Calculated properties

formula & space group & method & result \\
\hline
m-zirconium oxide & - & rigid-ion Morse (force field) & cell volume (Z = 4) 141.6 Å³ \\
PtTe4 & P4/m & r2SCAN+rVV10 & cell volume 140.4 Å³; number of atoms in the cell 5; volume per atom 28.09 Å³ \\
monoclinic Cs$_{2}$SiS$_{4}$ & C2/m & PET-MAD-S 1.6 (machine-learned potential) & cell volume (28 atoms) 900.5 Å³ \\
Hf2NbPd9 & P4/mmm & r²SCAN & cell volume (Z = 1) 188.0 Å³ \\
BeGeSb2 & I-42d & r²SCAN & cell volume 407.5 Å³; number of formula units Z 4 \\
monoclinic Bi$_{3}$SbS$_{6}$ & P2$_{1}$/m & r2SCAN+rVV10 & cell volume 519.4 Å³; number of atoms in the cell 20 \\
TlWO3 & Pm-3m & GGA-PBEsol & cell volume 62.65 Å³; number of atoms in the cell 5; volume per atom 12.53 Å³ \\
wurtzite magnesium telluride & - & optB86b-vdW & cell volume 135.7 Å³; number of atoms in the cell 4; volume per atom 33.92 Å³ \\